Ba3CrTe5 (P6_3/mcm) | r2SCAN+rVV10 | cell volume (18 atoms): 601.7 Å³
Zn2CdGe3As6 (C2) | SevenNet-0 (machine-learned potential) | cell volume: 586.9 Å³ | number of formula units Z: 2
Si2O3 (P21/c) | r²SCAN | cell volume: 236.6 Å³ | number of atoms in the cell: 20
YScCd (I4mm) | HSE06 | cell volume: 156.6 Å³ | number of formula units Z: 2 | volume per atom: 26.10 Å³
KAgO2 (Cmcm) | r2SCAN+rVV10 | cell volume (Z = 4): 285.8 Å³ | volume per atom: 17.86 Å³
HfTaMo2 (P4/mmm) | WC | cell volume (Z = 1): 68.45 Å³
CsRb2ReO4 (I-42m) | r²SCAN | cell volume (16 atoms): 349.9 Å³
MgZr2H6 (R-3m) | GGA-PBEsol | cell volume (hexagonal axes, Z = 3): 237.3 Å³ | volume per atom: 8.790 Å³
Rb2FeF6 (I4/mmm) | GGA-PBE | cell volume (Z = 2): 327.6 Å³ | volume per atom: 18.20 Å³
orthorhombic TaNi3 | PET-OMat-S (machine-learned potential) | cell volume (8 atoms): 98.26 Å³
Lu2SeS2 (Immm) | HSEsol | cell volume: 252.4 Å³ | number of formula units Z: 2
osbornite (TiN) | GGA-PBE | cell volume (Z = 4): 77.20 Å³ | volume per atom: 9.651 Å³